RePdAgIn (F-43m) was studied in PBE (remark: another spin order may be lower), where its net moment equals 2.36 μB/formula unit.
CoCu (P6̄m2) was studied in PBE, where its net moment equals 1.58 μB/formula unit.
Within r2SCAN, KNaTiGeO₅ (Cmme) is found to have a total magnetic moment of 0.00 μB per formula unit.
Within HSE06, ScIrFeGa (F4̄3m) (remark: another spin order may be lower) is found to have a total magnetic moment of 2.47 μB per formula unit.
Cs2NiTe2 (C2) was studied in r2SCAN+rVV10, where its magnetic moment equals 0.00 μB per formula unit.
Within r2SCAN+U+rVV10, CsMoTcO₇ (Cmc2₁) is found to have a magnetic moment of 0.00 μB per formula unit.
Within r2SCAN, ZrPdSb (Pnma) is found to have a net magnetic moment of 0.00 μB/formula unit.
alpha-Hg₂MoO₄ (C2/c) was studied in r2SCAN, where its magnetic moment equals 0.00 μB per formula unit.
Within r2SCAN, Ag₂CdSiSe₃S (Pmn2₁) is found to have a total spin moment per formula unit of 0.00 μB.
Hf₂PdAg₃ (P4mm) was studied in r2SCAN, where its magnetic moment equals 0.00 μB per formula unit.
SbTe₃ (P3̄m1) was studied in r2SCAN+rVV10, where its magnetic moment equals 0.00 μB/formula unit.
garnet-type Mn₃Cr₂Ge₃O₁₂ was studied in r2SCAN+U, where its magnetic moment equals 21.0 μB per formula unit.
V2Ru3In (P4/mmm) was studied in r2SCAN (remark: the magnetic order is undecided), where its magnetic moment equals 0.74 μB/formula unit.
Within PBE, Fe2Pd7Cu19 (P4mm) (remark: another spin order may be lower) is found to have a magnetic moment per formula unit of 6.33 μB.
Ga4GeO4 (I-4) was studied in r2SCAN, where its net moment per formula unit equals 0.00 μB.
MoIrPd (P2/m) was studied in r2SCAN, where its magnetic moment per formula unit equals 0.00 μB.
Within PBE, Tl₂Ra₂O₅ (Cc) is found to have a total magnetic moment of 0.00 μB per formula unit.
Within r2SCAN, NaZn₂ (Fd3̄m) is found to have a magnetic moment per formula unit of 0.00 μB.
Within LDA (VWN), Co₃Fe₂ (C2/m) is found to have a total magnetic moment of 9.11 μB/formula unit.
Within r2SCAN, SiAs (R3m) is found to have a total spin moment of 0.00 μB/formula unit.
Pa2PbC (P63/mmc) was studied in r2SCAN, where its total magnetic moment equals 0.00 μB per formula unit.
Pb2TiNbO6 (P4/mmm) was studied in PBEsol, where its magnetic moment equals 0.00 μB per formula unit.
BaNdB₈ (Cmmm) was studied in PBE (remark: 4f moments left out), where its total spin moment equals 0.00 μB per formula unit.
Within r2SCAN, In(SH)S (R3m) is found to have a net magnetisation per formula unit of 0.00 Bohr magnetons.
Within r2SCAN, Li₄La₃Sn₄ (Immm) is found to have a net moment of 0.00 μB/formula unit.
Gd₂SbO₂ (I4/mmm) was studied in HSE06 (remark: other calculations of this phase find no net moment), where its total spin moment equals 14.00 μB/formula unit.
Within r2SCAN, Eu₃MgSe₂Te₂ (R3m) (remark: another spin order may be lower) is found to have a magnetic moment of 21.00 μB/formula unit.
Ta₄W₃As₂ (I4/mmm) was studied in r2SCAN, where its total spin moment equals 0.00 μB/formula unit.
Sc3AlN4 (I-43m) was studied in r2SCAN, where its magnetic moment equals 0.00 μB per formula unit.
Within r2SCAN+rVV10, InSbSe₃ (C2/m) is found to have a net magnetic moment of 0.00 μB per formula unit.
Within r2SCAN, ScZrAl2 (Amm2) is found to have a total spin moment per formula unit of 0.00 μB.
YTa₅Ru₄ (P4/mmm) was studied in r2SCAN (remark: the magnetic order is undecided), where its magnetic moment equals 0.96 μB per formula unit.